Simulation summary

Formula; Symmetry; Method; Result; experiment
SrHfP2O8; C2/c; DFT (r2SCAN); "energy above the convex hull 4 meV atom⁻¹; cohesive energy of the solid 6.22 eV atom⁻¹; theoretical density 4.55 g/cm³; ΔHf (incl. SOC) -3.083 eV atom⁻¹"; -
Mn2Cu5O10; P-1; r2SCAN+U; "energy above the convex hull 152 meV atom⁻¹; theoretical density 4.90 g/cm³"; -
InS; R3m; r2SCAN+rVV10; "energy above the convex hull 14 meV atom⁻¹; cohesive energy of the solid 3.55 eV atom⁻¹; theoretical density 4.63 g/cm³"; InS (orthorhombic, Pnnm): density = 5.2 g/cm³ (298 K)
Sb2F7; P2_1/m; r2SCAN+rVV10; "energy above the convex hull 0.0 meV atom⁻¹; cohesive energy of the solid 3.83 eV atom⁻¹; theoretical density 4.70 g/cm³; ΔHf (incl. SOC) -2.511 eV atom⁻¹"; -
V3NaK2F12; R-3; r2SCAN+U; "energy above the convex hull 32 meV atom⁻¹; theoretical density 2.91 g/cm³"; -
Al4ZnCa3O10; Pca2_1; DFT (r2SCAN); "energy above the convex hull 9 meV atom⁻¹; cohesive energy of the solid 5.93 eV atom⁻¹; theoretical density 3.28 g/cm³"; -
KRb5Br6; C2/m; r2SCAN+rVV10; "energy above the convex hull 5 meV atom⁻¹; cohesive energy of the solid 3.14 eV atom⁻¹; theoretical density 3.33 g/cm³"; -
ordered Sr0.5Ca1.5PbTe3; C2/m; r2SCAN+rVV10; "energy above the convex hull 20 meV atom⁻¹; cohesive energy of the solid 3.93 eV atom⁻¹; theoretical density 5.69 g/cm³; ΔHf (incl. SOC) -1.406 eV atom⁻¹"; -
AlAgTe2; Pmn2_1; r2SCAN+rVV10; "energy above the convex hull 82 meV atom⁻¹; cohesive energy of the solid 3.30 eV atom⁻¹; theoretical density 5.31 g/cm³; ΔHf (incl. SOC) -0.306 eV atom⁻¹"; -
Ag2FeCrO4; P-3m1; r2SCAN+U; "energy above the convex hull 2 meV atom⁻¹; theoretical density 6.57 g/cm³"; -
Ca3LiSi2N5; C2/c; DFT (r2SCAN); "energy above the convex hull 0.0 meV atom⁻¹; cohesive energy of the solid 5.07 eV atom⁻¹; theoretical density 3.11 g/cm³"; -
Pu2FrCl7; Cmmm; r2SCAN+U; "energy above the convex hull 3 meV atom⁻¹; theoretical density 4.71 g/cm³"; -
SnLiRbAs2; C2/m; r2SCAN+rVV10; "energy above the convex hull 1 meV atom⁻¹; cohesive energy of the solid 2.95 eV atom⁻¹; theoretical density 4.15 g/cm³; ΔHf (incl. SOC) -0.537 eV atom⁻¹"; -
C3H3CuN2; P2_1/c; r2SCAN+rVV10; "energy above the convex hull 269 meV atom⁻¹; cohesive energy of the solid 4.78 eV atom⁻¹; theoretical density 1.96 g/cm³"; -
Sr8PtP2; C2/m; DFT (r2SCAN); "energy above the convex hull 91 meV atom⁻¹; cohesive energy of the solid 3.14 eV atom⁻¹; theoretical density 3.61 g/cm³; ΔHf (incl. SOC) -0.694 eV atom⁻¹"; -
InBa5Te6; C2/m; r2SCAN+rVV10; "energy above the convex hull 92 meV atom⁻¹; cohesive energy of the solid 4.14 eV atom⁻¹; theoretical density 5.25 g/cm³; ΔHf (incl. SOC) -1.737 eV atom⁻¹"; -